Computed values

r2SCAN+rVV10 gives Ba2YScTe5 (space group Cmc21, #36) an energy above the convex hull of 44 meV atom⁻¹, a crystal binding energy relative to isolated atoms of 4.63 eV atom⁻¹, a calculated density of 5.42 g/cm3 and a formation energy E_f calculated with spin–orbit coupling (SOC) of -1.785 eV atom⁻¹. r2SCAN+U predicts that CaFe3O5 (space group Cmcm, #63) has an energy above the convex hull of 0.0 meV atom⁻¹ and a calculated density of 4.95 g/cm3.